Formula; Symmetry; Theory; Center-to-center distance between adjacent layers in the bulk [Å]; Shortest interlayer contact distance d_min [Å]
Ba6NiPt2; C2/m; r2SCAN+rVV10; 7.36; 4.79
Ba4PtCu; P2/m; r2SCAN+rVV10; 7.29; 4.60